Computed values

Al2SiTe (I-42d) by r2SCAN+SOC (remark: The undoped crystal's own electrons and holes change the coefficient by 10 μV/K or more up to 10¹⁸ per cm³ at 900 K, and the second set's often at heavier doping and lower temperature too. Those values hang on the gap, and on giving electrons and holes the same relaxation time. r2SCAN usually makes a gap too narrow. HSE06 gives these bands a gap of 1.45 eV) => undoped Seebeck coefficient with scattering by density of states (600 K) 31 μV/K, undoped Seebeck coefficient with scattering by density of states (900 K) -102 μV/K
orthorhombic Zn2PdO4 (Imma, No. 74) by HSE06+SOC => undoped Seebeck coefficient with scattering by density of states (900 K) -720 μV/K
Ba2GaSbO (P21/m) by r2SCAN+SOC (remark: The undoped crystal's own electrons and holes change the coefficient by 10 μV/K or more up to 10¹⁹ per cm³ at 600 K and up to 10²⁰ at 900 K, and the second set's often at heavier doping and lower temperature too. Those values, of which some even have their sign reversed, hang on the gap, and on giving electrons and holes the same relaxation time. r2SCAN usually makes a gap too narrow. HSE06 gives these bands a gap of 0.51 eV) => undoped Seebeck coefficient with scattering by density of states (300 K) -575 μV/K, undoped Seebeck coefficient with scattering by density of states (600 K) -303 μV/K, undoped Seebeck coefficient with scattering by density of states (900 K) -209 μV/K
orthorhombic PdPtS2 (Pmmm, No. 47) by r2SCAN+SOC (remark: The undoped crystal's own electrons and holes change the coefficient by 10 μV/K or more up to 10¹⁹ per cm³ at 300 K, up to 10²⁰ at 600 K and up to 10²⁰ at 900 K, and the second set's often at heavier doping and lower temperature too. Those values hang on the gap, and on giving electrons and holes the same relaxation time. r2SCAN usually makes a gap too narrow. HSE06 gives these bands a gap of 0.96 eV) => undoped Seebeck coefficient with scattering by density of states (300 K) 12 μV/K, undoped Seebeck coefficient with scattering by density of states (600 K) -117 μV/K, undoped Seebeck coefficient with scattering by density of states (900 K) -135 μV/K
tetragonal CuAlGeSe4 (I-4, No. 82) by HSE06+SOC => undoped Seebeck coefficient with scattering by density of states (900 K) -756 μV/K
tetragonal AgIn2SbTe2 (I-4m2, No. 119) by HSE06+SOC => undoped Seebeck coefficient with scattering by density of states (300 K) -468 μV/K, undoped Seebeck coefficient with scattering by density of states (600 K) -228 μV/K, undoped Seebeck coefficient with scattering by density of states (900 K) -154 μV/K
monoclinic Cd3Te2Se (Cc, No. 9) by r2SCAN+SOC (remark: The undoped crystal's own electrons and holes change the coefficient by 10 μV/K or more up to 10¹⁸ per cm³ at 900 K, and the second set's often at heavier doping and lower temperature too. Those values hang on the gap, and on giving electrons and holes the same relaxation time. r2SCAN usually makes a gap too narrow. HSE06 gives these bands a gap of 1.23 eV) => undoped Seebeck coefficient with scattering by density of states (600 K) -739 μV/K, undoped Seebeck coefficient with scattering by density of states (900 K) -487 μV/K
Pd3Bi2Se2 (C2/m) by HSE06+SOC => undoped Seebeck coefficient with scattering by density of states (300 K) -2 μV/K, undoped Seebeck coefficient with scattering by density of states (600 K) -4 μV/K, undoped Seebeck coefficient with scattering by density of states (900 K) -6 μV/K
orthorhombic Ca3Al2Si2 (Immm, No. 71) by r2SCAN+SOC (remark: The undoped crystal's own electrons and holes change the coefficient by 10 μV/K or more up to 10²¹ per cm³ at 300 K, up to 10²¹ at 600 K and up to 10²¹ at 900 K, and the second set's often at heavier doping and lower temperature too. Those values, of which some even have their sign reversed, hang on the overlap, and on giving electrons and holes the same relaxation time. r2SCAN can close a real gap. HSE06 gives these bands no gap) => undoped Seebeck coefficient with scattering by density of states (300 K) -7 μV/K, undoped Seebeck coefficient with scattering by density of states (600 K) -11 μV/K, undoped Seebeck coefficient with scattering by density of states (900 K) -9 μV/K
orthorhombic AgSbS (Pnma, No. 62) by r2SCAN+SOC (remark: The undoped crystal's own electrons and holes change the coefficient by 10 μV/K or more up to 10¹⁸ per cm³ at 300 K, up to 10¹⁹ at 600 K and up to 10²⁰ at 900 K, and the second set's often at heavier doping and lower temperature too. Those values, of which some even have their sign reversed, hang on the gap, and on giving electrons and holes the same relaxation time. r2SCAN usually makes a gap too narrow) => undoped Seebeck coefficient with scattering by density of states (300 K) 350 μV/K, undoped Seebeck coefficient with scattering by density of states (600 K) 113 μV/K, undoped Seebeck coefficient with scattering by density of states (900 K) 14 μV/K
LuAl3C3 (P63/mmc) by r2SCAN+SOC (remark: The undoped crystal's own electrons and holes change the coefficient by 10 μV/K or more up to 10¹⁹ per cm³ at 600 K and up to 10²⁰ at 900 K, and the second set's often at heavier doping and lower temperature too. Those values, of which some even have their sign reversed, hang on the gap, and on giving electrons and holes the same relaxation time. r2SCAN usually makes a gap too narrow. HSE06 gives these bands a gap of 0.70 eV) => undoped Seebeck coefficient with scattering by density of states (300 K) 143 μV/K, undoped Seebeck coefficient with scattering by density of states (600 K) 54 μV/K
TiAl3-type TaGa3 by r2SCAN+SOC (remark: The undoped crystal's own electrons and holes change the coefficient by 10 μV/K or more up to 10²¹ per cm³ at 300 K, up to 10²¹ at 600 K and up to 10²¹ at 900 K, and the second set's often at heavier doping and lower temperature too. Those values, of which some even have their sign reversed, hang on the overlap, and on giving electrons and holes the same relaxation time. HSE06 gives these bands no gap) => undoped Seebeck coefficient with scattering by density of states (300 K) 0 μV/K, undoped Seebeck coefficient with scattering by density of states (600 K) -2 μV/K, undoped Seebeck coefficient with scattering by density of states (900 K) -1 μV/K
orthorhombic YCuSnSe2S (Cmcm, No. 63) by r2SCAN+SOC => undoped Seebeck coefficient with scattering by density of states (900 K) -111 μV/K
rhombohedral ordered Mg0.5Cd0.5Te (R3m, No. 160) by r2SCAN+SOC => undoped Seebeck coefficient with scattering by density of states (900 K) -914 μV/K
BaAsS2 (P21/c) by r2SCAN+SOC => undoped Seebeck coefficient with scattering by density of states (900 K) -632 μV/K
tetragonal TbRhSi3 (I4mm, No. 107) by HSE06 => undoped Seebeck coefficient with scattering by density of states (300 K) 5 μV/K, undoped Seebeck coefficient with scattering by density of states (600 K) 8 μV/K, undoped Seebeck coefficient with scattering by density of states (900 K) 9 μV/K